DFT results

r2SCAN+rVV10 with HSE06 band edges predicts that a Te-on-Sb antisite in BiSb$_3$Te$_6$ (space group R$\bar{3}$m) (remark: further charges may be stable) has an emission width at 300 K (hole capture at charge -1) of 0.18 eV.

r2SCAN with HSE06 band edges gives P on S's site in Ag3AsS4 (space group Pmn21) (site 4b at 0.23 0.66 0.58) (remark: further charges may be stable) an emission width at 300 K (hole capture at charge -1) of 0.25 eV.